Computed values

Q: What does r2SCAN+rVV10 give for 3R-MoTe2 (at 600 kelvin)?
A: The lattice thermal conductivity κ_L in the a direction is 13 W m-1 K-1, the lattice thermal conductivity along the b axis is 13 W m-1 K-1 and the κ_L along c is 0.99 W m-1 K-1.

Q: What does r2SCAN+rVV10 with HSE06 band edges give for HfO2 (110) (Fm-3m) on a SiGe (110) (F-43m) substrate?
A: The valence band step from SiGe to HfO2 is -3.66 eV and the conduction band step from SiGe to HfO2 is 0.760 eV.

Q: What does DFT (r2SCAN) give for La4NS3 [Cmmm]?
A: The L* is 46, the CIELAB red-green coordinate a* is 42, the CIE b* is 2 and the CIELAB chroma C* is 42.

Task: estimate the DFT (PBEsol) result for the (110) facet of Heusler Cu2GaSc [Fm-3m] (t_film = 6.5 Å).
Answer: density of states N(E) averaged over approximately E_F ± 0.2 eV 0.553 states/eV per atom

Task: estimate the DFT (r2SCAN) result for Hf3MnN8Sc3 [R-3m].
Answer: closest Mn–N contact distance 2.06 angstrom, closest Hf–N contact distance 2.20 angstrom and closest Sc–N contact distance 2.23 angstrom

Q: What does DFT (r2SCAN) give for OsPd11Au4Sn16 [C2/m]?
A: The net spin moment is 0.0 μB/atom.

Q: What does DFT (r2SCAN) give for B4LaMo [Pbam]?
A: The main component V_zz of the EFG tensor at La is -4.99 ×10²¹ V/m², the EFG asymmetry parameter η at the La site is 0.31, the magnitude of C_Q(La) is 24.9 MHz, the highest ν_NQR(La) is 5.28 MHz, the main component V_zz of the EFG tensor at Mo is -0.77 ×10²¹ V/m² and the EFG asymmetry parameter η at the Mo site is 0.43.

Q: What does r2SCAN+rVV10 give for Br4O3U2 [C2/m]?
A: The average Bader volume of U is 17.5 Å³, the average Bader volume of O is 16.9 Å³ and the average Bader volume of Br is 39.8 Å³.